L12 FePd₃ by DFT (PBE) → unit-cell volume 59.05 Å³, number of formula units Z 1
monoclinic Na₆In₂As₃P (Cm) by DFT (r2SCAN) → unit-cell volume 615.3 Å³, number of atoms in the cell 24
tetragonal ZrTa₄ (I4/m) by DFT (r2SCAN) → unit-cell volume 189.8 Å³, number of formula units Z 2
Mn3N (P6322) by DFT (PBEsol) (remark: not the ground state) → unit-cell volume (8 atoms) 75.05 Å³, volume per atom 9.381 Å³
MnP-type NiSi by PET-MAD-S 1.6 (machine-learned potential) → unit-cell volume 95.49 Å³, number of atoms in the cell 8
tetragonal MgAg₂SnTe₄ (I4̄) by PET-MAD-S 1.6 (machine-learned potential) → unit-cell volume 537.9 Å³, number of formula units Z 2, volume per atom 33.62 Å³
tetragonal Y₅Mg₄Ag (P4/mmm) by DFT (r2SCAN) → unit-cell volume 268.5 Å³, number of atoms in the cell 10
rhombohedral TiTaCV (R3m) by DFT (PBE) → unit-cell volume (hexagonal axes) 166.3 Å³, number of formula units Z 3, volume per atom 13.86 Å³